hybrid DFT (HSE06) predicts that VCdAg2S2Te2 in Fmm2, no. 42 has a unit cell volume of 869.5 Å³ and a number of atoms in the cell of 32.

hybrid DFT (HSE06) predicts that Ti3O3N2 in Amm2, no. 38 has a unit cell volume (32 atoms) of 359.7 Å³.

DFT (r2SCAN) predicts that Ti8Na2Cs3O18 in Pm, no. 6 has a unit cell volume of 447.6 Å³, a number of atoms in the cell of 31 and a volume per atom of 14.44 Å³.

OFR2 predicts that SnRh2Mg4Ge in P-6m2, no. 187 has a unit cell volume of 144.1 Å³, a number of formula units Z of 1 and a volume per atom of 18.01 Å³.

PET-MAD-S 1.6 (machine-learned potential) gives Ru4TiGe3 in Pmmm, no. 47 a conventional cell volume (Z = 1) of 110.4 Å³.

DFT (PBE) gives Al5Co2Pt3 in C2/m, no. 12 a cell volume (20 atoms) of 271.1 Å³.

PBE+D3(BJ) predicts that Re2Mo2S7Se in P3m1, no. 156 has a unit cell volume of 207.5 Å³, a number of formula units Z of 1 and a volume per atom of 17.29 Å³.

PET-OMAD-S (machine-learned potential) gives ScLuB2O6 in R-3, no. 148 a unit-cell volume (hexagonal axes) of 322.4 Å³ and a number of formula units Z of 3.

hybrid DFT (HSE06) predicts that Cu3AgPd2 in Fddd, no. 70 has a volume of the conventional unit cell (Z = 8) of 672.3 Å³ and a volume per atom of 14.01 Å³.

r2SCAN+U gives MoCrO3F3 in R3, no. 146 a unit cell volume (hexagonal axes, Z = 3) of 307.9 Å³.

MACE-MPA-0 (machine-learned potential) predicts that InSiO3 in P-31m, no. 162 has a volume of the unit cell of 141.3 Å³, a number of formula units Z of 2 and a volume per atom of 14.13 Å³.

DFT-LDA predicts that Sc2NS in R-3m has a cell volume V (hexagonal axes, Z = 3) of 162.1 Å³.

DFT (PBEsol) gives SnZn2La5 in I4/mcm, no. 140 a conventional cell volume (Z = 4) of 926.9 Å³.

DFT (r2SCAN) gives TaLiS3 in R3c, no. 161 a conventional cell volume (hexagonal axes, 30 atoms) of 574.0 Å³.

DFT (r2SCAN) predicts that Ga8As7Sb in I-42m, no. 121 has a unit cell volume of 751.7 Å³ and a number of formula units Z of 2.

DFT (r2SCAN) gives BeCd3S4 in I-42m, no. 121 a volume of the conventional unit cell (16 atoms) of 353.0 Å³ and a volume per atom of 22.06 Å³.